Simulation summary

CaMgSe2 in No. 160 by MS2 => cell volume V (hexagonal axes) 279.8 Å³, number of atoms in the cell 12
MoN (molybdenum mononitride) in No. 62 by r²SCAN => cell volume V 80.76 Å³, number of formula units Z 4
MoIr9 in No. 187 by GFN1-xTB (tight binding) => cell volume V (10 atoms) 156.7 Å³
hcp Co in P63/mmc by MACE-MPA-0 (machine-learned potential) => cell volume V 21.73 Å³, number of atoms in the cell 2
BaAu3Tl3 in No. 59 by r²SCAN => cell volume V 371.0 Å³, number of formula units Z 2
HfGeO4 (hafnium germanate) in No. 141 by HSE => cell volume V 278.6 Å³, number of formula units Z 4
MgTaCu4 in No. 216 by MS0 => cell volume V 318.3 Å³, number of formula units Z 4, volume per atom 13.26 Å³
NiAs-type AlAs in P63/mmc by r²SCAN => cell volume V 72.28 Å³, number of atoms in the cell 4
TiSnTaS6 in No. 156 by r²SCAN+D3(BJ) => cell volume V 184.3 Å³, number of formula units Z 1, volume per atom 20.48 Å³
TaVN2 in No. 8 by GGA-PBEsol => cell volume V (16 atoms) 185.3 Å³, volume per atom 11.58 Å³
Fe9Ti3O16 in P-1 by r²SCAN+U => cell volume V 618.8 Å³, number of formula units Z 2
β-strontium cyanamide by optB86b-vdW => cell volume V (hexagonal axes) 204.4 Å³, number of atoms in the cell 12
Ti2NbWN2 in No. 99 by HSE => cell volume V (Z = 1) 73.10 Å³
CuNbO3 in No. 148 by r²SCAN => cell volume V (hexagonal axes, Z = 6) 341.0 Å³
UGeSe in No. 139 by PET-OMat-S (machine-learned potential) => cell volume V 258.9 Å³, number of formula units Z 4
Ca2Ir2GaSi in No. 99 by r²SCAN => cell volume V 122.2 Å³, number of atoms in the cell 6
YbYSn4 in No. 38 by r²SCAN => cell volume V 315.1 Å³, number of atoms in the cell 12, volume per atom 26.26 Å³
ZrVF6 in No. 194 by r²SCAN+U => cell volume V 271.4 Å³, number of atoms in the cell 16, volume per atom 16.96 Å³
CsHgF in P4/nmm by r²SCAN => cell volume V 177.2 Å³, number of formula units Z 2
LiAc3SnS7 in P63 by r²SCANh => cell volume V 607.4 Å³, number of atoms in the cell 24
Hg3ZnTe4 in Amm2 by BEEF-vdW => cell volume V 578.9 Å³, number of atoms in the cell 16, volume per atom 36.18 Å³
rock-salt niobium nitride by GGA-PBE => cell volume V 86.32 Å³, number of formula units Z 4
Na2YbCl4 in No. 139 by r²SCAN => cell volume V (Z = 2) 409.8 Å³
LiMoO2 in R-3m by r²SCAN+U => cell volume V (hexagonal axes) 121.9 Å³, number of atoms in the cell 12, volume per atom 10.16 Å³